compound	symmetry	system	functional	remark	defect formation energy [eV]
MgTiGa2	P4/mmm	v_{Ti}^{0}, 32-atom supercell, elemental reference states	DFT-PBEsol	-	1.28
PbBi2SnO6	R-3	Sn_{Pb}^{0}, 40-atom supercell, elemental reference states	AM05	-	0.23
CaRh3O4	Pm-3n	Ca_{Rh}^{0}, 32-atom supercell, elemental reference states	revTPSS	doubtful: it includes the strain energy of another functional's geometry	-2.70
Mg4IrCu3	P4/mmm	v_{Cu}^{0} (site 3 of 3), 32-atom supercell, elemental reference states	DFT-PBEsol	-	0.25
Li2MgI4	Cmmm	v_{Li}^{0}, 42-atom supercell, elemental reference states	MS-B86bl	doubtful: it includes the strain energy of another functional's geometry	3.33
Ir3B2	Fdd2	v_{Ir}^{0} (site 1 of 2), 30-atom supercell, B-rich conditions	rev-vdW-DF2	doubtful: it includes the strain energy of another functional's geometry	1.46
Ag2CdGeS4	Pmn21	v_{S}^{0}, S-rich	r2SCAN+rVV10	-	1.75
CdZn6Se7	R3m	v_{Se}^{0} (site 6 of 7), 42-atom supercell, elemental reference states	DFT-HSE06	doubtful: it includes the strain energy of another functional's geometry	3.75
Sc3In2AlN6	Pmm2	Al_{In}^{0} (site 2 of 2), 48-atom supercell, elemental reference states	DFT-HSE06	doubtful: it includes the strain energy of another functional's geometry	-2.36
Fe7Ni	R-3m	v_{Fe}^{0} (site 3 of 4), 32-atom supercell, Fe-rich conditions	SevenNet-l3i5 (machine-learned potential)	-	1.14
MnV2S3	Immm	neutral Mn vacancy, Mn-rich	DFT-r2SCAN	-	1.19
Ba4AgZn3	Pmm2	neutral Ag vacancy, 32-atom cell, from the pure elements	DFT-r2SCAN	-	0.93
YNi2GeP	I4mm	v_{Ge}^{0}, 25-atom supercell, elemental reference states	DFT (LDA)	doubtful: it includes the strain energy of another functional's geometry	2.76
Sc6CN2	C2/m	v_{N}^{0}, N-rich	DFT-r2SCAN	-	4.95
orthorhombic lanthanum ytterbium oxide	Pnma	Li_{i}^{0}, 40-atom supercell, elemental reference states	DFT-r2SCAN	doubtful: it includes the strain energy of another functional's geometry	2.81
Ba2MgZn3Al4	P-4m2	neutral Zn-on-Al antisite (site 1 of 3), 30-atom cell, from the pure elements	DFT-PBEsol	-	0.29
iridium dioxide	Pa-3	v_{Ir}^{0}, Ir-rich	DFT-r2SCAN	-	3.59
ordered GeSe0.25Te0.75	Cm	v_{Te}^{0} (site 2 of 2), 24-atom supercell, elemental reference states	DFT-PBEsol	-	2.09
BiTeO4	Cc	v_{O}^{0} (site 3 of 8), 24-atom supercell, elemental reference states	DFT-HSE06	doubtful: it includes the strain energy of another functional's geometry	2.28
In5AlPSb5	P1	v_{Sb}^{0} (site 2 of 5), 36-atom supercell, elemental reference states	DFT (LDA)	doubtful: it includes the strain energy of another functional's geometry	2.97
SrPdAu4	P-6m2	Pd_{Au}^{0} (8-fold site), 36-atom supercell, elemental reference states	DFT-HSE06	doubtful: it includes the strain energy of another functional's geometry	-0.33
CuGaTeSe	Cc	neutral Cu vacancy, Cu-rich	r2SCAN+rVV10	-	0.12
Mn3FeAl4	P4/mmm	Al_{Mn}^{0} (next to 8 Al and 6 Mn), 32-atom supercell, elemental reference states	MS-B86bl	doubtful: it includes the strain energy of another functional's geometry	1.04
ScIn7N8	C2/m	neutral Li interstitial, 32-atom cell, from the pure elements	DFT-PBEsol	-	2.18